- Mg₂NbMoO₆ (R3), at T = 300 K: r2SCAN+U cubic forces at classical thermal displacements percent of harmonic 15, four phonon percent of heat carrying phonons scattering 5, tunnelling percent of conductivity 4
- RhSbS4 (C2/m), at 600 K: r2SCAN+rVV10 cubic forces at classical thermal displacements percent of harmonic 19, four phonon percent of heat carrying phonons scattering 7, tunnelling percent of conductivity 1
- Na3POS3 (Cmc21), at 300 K: DFT (r2SCAN) cubic forces at classical thermal displacements percent of harmonic 19
- MnGa2MoO6 (C2/c), at 300 K: r2SCAN+U cubic forces at classical thermal displacements percent of harmonic 16, four phonon percent of heat carrying phonons scattering 4, tunnelling percent of conductivity 4
- Rb₂CeO₃ (C2/m), at T = 300 K: DFT (r2SCAN) cubic forces at classical thermal displacements percent of harmonic 18, four phonon percent of heat carrying phonons scattering 20, tunnelling percent of conductivity 26
- TbWB₄ (Pbam), at T = 600 K: DFT (r2SCAN) cubic forces at classical thermal displacements percent of harmonic 16, four phonon percent of heat carrying phonons scattering 4, tunnelling percent of conductivity 3
- cobalt orthogermanate (R3̄m), at T = 300 K: r2SCAN+U cubic forces at classical thermal displacements percent of harmonic 16, four phonon percent of heat carrying phonons scattering 3, tunnelling percent of conductivity 2
- BaMg3GeN4 (Cm), at 300 K: DFT (r2SCAN) cubic forces at classical thermal displacements percent of harmonic 16, four phonon percent of heat carrying phonons scattering 6, tunnelling percent of conductivity 3
- Pt₂Se₃S (P3̄m1), at T = 300 K: r2SCAN+rVV10 cubic forces at classical thermal displacements percent of harmonic 14, four phonon percent of heat carrying phonons scattering 5, tunnelling percent of conductivity 1
- Ba₂ZnAs₂ (Ibam), at T = 300 K: r2SCAN+rVV10 cubic forces at classical thermal displacements percent of harmonic 21, four phonon percent of heat carrying phonons scattering 5, tunnelling percent of conductivity 7
- Mg₂FeF₆ (P4₂/mnm), at T = 600 K: r2SCAN+U cubic forces at classical thermal displacements percent of harmonic 29, four phonon percent of heat carrying phonons scattering 17, tunnelling percent of conductivity 19
- Cu2MgSnTe4 (I-4), at 300 K: r2SCAN+rVV10 cubic forces at classical thermal displacements percent of harmonic 22, four phonon percent of heat carrying phonons scattering 19, tunnelling percent of conductivity 1